Calculated properties

[r2SCAN+rVV10] trigonal IrTeI [P-3m1]: volumetric mass density = 9.05 g/cm³, cohesive energy = 4.06 eV/atom
[r2SCAN+D4] trigonal Bi2PtTe2Se3 [P-3m1]: volumetric mass density = 8.13 g/cm³, decomposition energy (negative if stable) = 13 meV/atom, density of states at the Fermi energy = 0.00 per eV per atom
[r²SCAN] monoclinic CsRbBi2O4 [C2]: volumetric mass density = 6.29 g/cm³, decomposition energy (negative if stable) = 8 meV/atom, cohesive energy = 3.62 eV/atom
[r²SCAN] cubic TiNi2Zn [Fm-3m]: volumetric mass density = 7.80 g/cm³, decomposition energy (negative if stable) = -17 meV/atom, cohesive energy = 4.28 eV/atom, density of states at the Fermi energy = 0.66 per eV per atom
[r2SCAN+rVV10] rock-salt SnP [Fm-3m]: volumetric mass density = 5.87 g/cm³, cohesive energy = 3.55 eV/atom, density of states at the Fermi energy = 0.30 per eV per atom [expt.: density 5.86 g/cm³ (NaCl type, high-pressure phase quenched to ambient, powder X-ray diffraction)]
[r2SCAN+rVV10] hexagonal LiSrAs [P-6m2]: volumetric mass density = 3.93 g/cm³, cohesive energy = 3.33 eV/atom
[r²SCAN] tetragonal LaTiAsO [P4/nmm]: volumetric mass density = 5.87 g/cm³, cohesive energy = 5.83 eV/atom, density of states at the Fermi energy = 0.538 per eV per atom
[r2SCAN+U] Mn3Nb6O11 [P-3m1]: volumetric mass density = 6.08 g/cm³, decomposition energy (negative if stable) = -39 meV/atom